[HSE06+D3] hexagonal W2SeS3 [P-6m2]: unit cell volume (12 atoms) = 207.2 Å³, volume per atom = 17.27 Å³
[r²SCAN-L] orthorhombic CaPtGeSi2 [Fmm2]: unit cell volume = 371.6 Å³, number of formula units Z = 4
[r2SCAN meta-GGA] orthorhombic LaCuSeS [Pmmn]: unit cell volume = 183.3 Å³, number of atoms in the cell = 8
[r2SCAN meta-GGA] ScTiCu3Al [R3m]: unit cell volume (hexagonal axes, Z = 3) = 265.9 Å³
[r²SCAN+rVV10] rhombohedral La2OS2 [R-3m]: unit cell volume (hexagonal axes, 30 atoms) = 733.8 Å³, volume per atom = 24.46 Å³
[HSE06 hybrid DFT] tetragonal CsLiZnS2 [I-4m2]: unit cell volume (Z = 2) = 234.0 Å³, volume per atom = 23.40 Å³
[rev-vdW-DF2] hexagonal HoPtAs [P63/mmc]: unit cell volume = 236.5 Å³, number of atoms in the cell = 12, volume per atom = 19.71 Å³
[r2SCAN meta-GGA] tetragonal NdNiB [P4/nmm]: unit cell volume (6 atoms) = 103.9 Å³
[DFT (PBE)] A-type yttria: unit cell volume (Z = 1) = 68.83 Å³
[r²SCAN+U] rhombohedral Bi2MgFeO6 [R3]: unit cell volume (hexagonal axes) = 377.4 Å³, number of formula units Z = 3
[HSE03] stannite copper zinc germanium sulfide: unit cell volume (Z = 2) = 303.0 Å³, volume per atom = 18.94 Å³
[r2SCAN meta-GGA] monoclinic Au7Pd2In2 [C2/m]: unit cell volume (Z = 2) = 414.0 Å³